Calculations on Zr3Ni3Sb4 (space group I-43d) (element: Sb) with r2SCAN+rVV10, harmonic, at constant volume yield a r2SCAN harmonic phonon heat capacity at 298 K of 236 J/(mol K).